DFT results

With r2SCAN, we obtain for Cd2Zn3TeSSe3 (space group Pm, No. 6) an average volume per atom of 25.5 Å3/atom. With PET-OMAD-S (machine-learned potential), we obtain for Mg2AuN (space group R3m, No. 160) an average volume per atom of 14.2 Å3/atom. Calculations on AgCuMnCl6 (space group C2/c, No. 15) with r2SCAN+U yield an average volume per atom of 22.3 Å3/atom. With SevenNet-0 (machine-learned potential), we obtain for CdZn2In2O6 (space group R3m) (-1.5% biaxial strain in the (11-20) plane) an average volume per atom of 13.8 Å3/atom.